DFT results

Within HSE06, VWP2 (space group Pmc21) is found to have a cell volume V of 109.4 Å³ and a number of formula units Z of 2.

Within r2SCAN+rVV10, La6NiOs2Br3 (space group C2/m) is found to have a cell volume V (24 atoms) of 692.4 Å³.

Within SevenNet-l3i5 (machine-learned potential), SiZrO4 (space group Cmmm) is found to have a cell volume V (12 atoms) of 127.9 Å³.

Ag5AuIn4Sb4 (space group P-1) was studied in r²SCAN (remark: doubtful: the cells may differ in a second way, such as a distortion that only some of them made, so their differences needn't come from the stated change), where its cell volume V equals 338.3 Å³ and its number of atoms in the cell equals 14.